First-principles data

RbNb3O8 in Pmmn by r2SCAN shifted to the HSE06 gap → direct absorption onset at α = 1 μm⁻¹ 4.40 eV, theoretical absorption onset energy minus bandgap 0.31 eV, direct absorption onset at α = 10 μm⁻¹ 4.75 eV, optical absorption coefficient for vertical transitions at a wavelength of 589 nm 0.00 per μm, ideal solar cell efficiency for a 0.5 μm thick absorber with direct absorption only 0.0 %
MgBe2TeO6 in C2/c by r2SCAN shifted to the HSE06 gap → direct absorption onset at α = 1 μm⁻¹ 5.04 eV, theoretical absorption onset energy minus bandgap 0.70 eV, direct absorption onset at α = 10 μm⁻¹ 5.80 eV, optical absorption coefficient for vertical transitions at a wavelength of 589 nm 0.00 per μm, ideal solar cell efficiency for a 0.5 μm thick absorber with direct absorption only 0.0 %
lepidocrocite (FeO(OH)) in Cmc2_1 by r2SCAN+U+rVV10 shifted to the HSE06 gap → direct absorption onset at α = 1 μm⁻¹ 3.49 eV, theoretical absorption onset energy minus bandgap 0.23 eV, direct absorption onset at α = 10 μm⁻¹ 3.82 eV, optical absorption coefficient for vertical transitions at a wavelength of 589 nm 0.00 per μm, ideal solar cell efficiency for a 0.5 μm thick absorber with direct absorption only 1.4 %
TlMnInI4 in P21/m by r2SCAN+U+rVV10 shifted to the HSE06 gap → direct absorption onset at α = 1 μm⁻¹ 3.30 eV, theoretical absorption onset energy minus bandgap 0.21 eV, direct absorption onset at α = 10 μm⁻¹ 3.59 eV, optical absorption coefficient for vertical transitions at a wavelength of 589 nm 0.00 per μm, ideal solar cell efficiency for a 0.5 μm thick absorber with direct absorption only 2.4 %
CsBiGeI6 in P312 by r2SCAN+rVV10 shifted to the HSE06 gap → direct absorption onset at α = 1 μm⁻¹ 3.19 eV, theoretical absorption onset energy minus bandgap 0.06 eV, direct absorption onset at α = 10 μm⁻¹ 3.26 eV, optical absorption coefficient for vertical transitions at a wavelength of 589 nm 0.00 per μm, ideal solar cell efficiency for a 0.5 μm thick absorber with direct absorption only 2.9 %
Rb2Li3GaS4 in Ibam by r2SCAN shifted to the HSE06 gap → direct absorption onset at α = 1 μm⁻¹ 4.41 eV, theoretical absorption onset energy minus bandgap 0.16 eV, direct absorption onset at α = 10 μm⁻¹ 4.73 eV, optical absorption coefficient for vertical transitions at a wavelength of 589 nm 0.00 per μm, ideal solar cell efficiency for a 0.5 μm thick absorber with direct absorption only 0.0 %
ZnIn2Cl8 in C2/m by r2SCAN+rVV10 shifted to the HSE06 gap → direct absorption onset at α = 1 μm⁻¹ 4.59 eV, theoretical absorption onset energy minus bandgap 0.32 eV, direct absorption onset at α = 10 μm⁻¹ 6.08 eV, optical absorption coefficient for vertical transitions at a wavelength of 589 nm 0.00 per μm, ideal solar cell efficiency for a 0.5 μm thick absorber with direct absorption only 0.0 %
Gd3Y5O12 in P1 by r2SCAN shifted to the HSE06 gap → direct absorption onset at α = 1 μm⁻¹ 5.52 eV, theoretical absorption onset energy minus bandgap 0.12 eV, direct absorption onset at α = 10 μm⁻¹ 6.27 eV, optical absorption coefficient for vertical transitions at a wavelength of 589 nm 0.00 per μm, ideal solar cell efficiency for a 0.5 μm thick absorber with direct absorption only 0.0 %
CaEuH2Br2 in P4mm by r2SCAN shifted to the HSE06 gap → direct absorption onset at α = 1 μm⁻¹ 2.87 eV, theoretical absorption onset energy minus bandgap 0.10 eV, direct absorption onset at α = 10 μm⁻¹ 3.25 eV, optical absorption coefficient for vertical transitions at a wavelength of 589 nm 0.00 per μm, ideal solar cell efficiency for a 0.5 μm thick absorber with direct absorption only 5.8 %
Y(SH)2I in P2_1/m by r2SCAN+rVV10 shifted to the HSE06 gap → direct absorption onset at α = 1 μm⁻¹ 3.84 eV, theoretical absorption onset energy minus bandgap 0.72 eV, direct absorption onset at α = 10 μm⁻¹ 4.15 eV, optical absorption coefficient for vertical transitions at a wavelength of 589 nm 0.00 per μm, ideal solar cell efficiency for a 0.5 μm thick absorber with direct absorption only 0.4 %
Ba2PuO3N in Immm by r2SCAN shifted to the HSE06 gap → direct absorption onset at α = 1 μm⁻¹ 3.02 eV, theoretical absorption onset energy minus bandgap 0.24 eV, direct absorption onset at α = 10 μm⁻¹ 4.18 eV, optical absorption coefficient for vertical transitions at a wavelength of 589 nm 0.00 per μm, ideal solar cell efficiency for a 0.5 μm thick absorber with direct absorption only 3.8 %
InTaO4 in C2/m by r2SCAN shifted to the HSE06 gap → direct absorption onset at α = 1 μm⁻¹ 5.87 eV, theoretical absorption onset energy minus bandgap 0.68 eV, direct absorption onset at α = 10 μm⁻¹ 6.11 eV, optical absorption coefficient for vertical transitions at a wavelength of 589 nm 0.00 per μm, ideal solar cell efficiency for a 0.5 μm thick absorber with direct absorption only 0.0 %